Calculated properties

Y2GaTe [Cmcm] was studied in DFT-HSE06 (remark: without scattering by electrons; metallic, and in good metals electrons carry most of the heat; the lattice part leaves out scattering by electrons, so may be too high), where its lattice contribution to the a-axis thermal conductivity at 300 K (HSE06 + BTE) equals 10.68 W/m·K, its b-axis lattice thermal conductivity at 300 K (HSE06, phonon BTE) equals 3.74 W/m·K, its c-axis lattice thermal conductivity at 300 K from the Boltzmann transport equation with HSE06 equals 10.82 W/m·K, its mean phonon thermal conductivity κ_ph at 300 K for isotopically pure material (Boltzmann transport, HSE06) equals 8.59 W/m·K and its κ_ph at 300 K along the most thermally conductive direction, from the BTE at the HSE06 level equals 10.82 W/m·K. Hf4CuN2 [Cmcm] was studied in DFT-HSE06 (remark: without scattering by electrons; metallic, and in good metals electrons carry most of the heat; the lattice part leaves out scattering by electrons, so may be too high), where its lattice contribution to the a-axis thermal conductivity at 300 K (HSE06 + BTE) equals 21.11 W/m·K, its b-axis lattice thermal conductivity at 300 K (HSE06, phonon BTE) equals 12.32 W/m·K, its c-axis lattice thermal conductivity at 300 K from the Boltzmann transport equation with HSE06 equals 13.78 W/m·K, its mean phonon thermal conductivity κ_ph at 300 K for isotopically pure material (Boltzmann transport, HSE06) equals 16.48 W/m·K and its κ_ph at 300 K along the most thermally conductive direction, from the BTE at the HSE06 level equals 21.11 W/m·K. MgZn3O4 [P-43m] was studied in DFT-HSE06, where its lattice contribution to the a-axis thermal conductivity at 300 K (HSE06 + BTE) equals 37.59 W/m·K, its b-axis lattice thermal conductivity at 300 K (HSE06, phonon BTE) equals 37.59 W/m·K, its c-axis lattice thermal conductivity at 300 K from the Boltzmann transport equation with HSE06 equals 37.59 W/m·K, its Λ_50 at 300 K (phonon BTE, HSE06) equals 177.2 nm, its mean phonon thermal conductivity κ_ph at 300 K for isotopically pure material (Boltzmann transport, HSE06) equals 40.58 W/m·K and its relative contribution of four-phonon processes to the scattering of heat-carrying modes at 300 K, from the Boltzmann transport equation with HSE06 equals 7.3 %.